First-principles data

Within dielectric-dependent PBE0, a-Ta0.7La0.3O2.2/GaN (remark: a learned potential made the glass) is found to have a calculated energy gap of the insulator of 5.727 eV.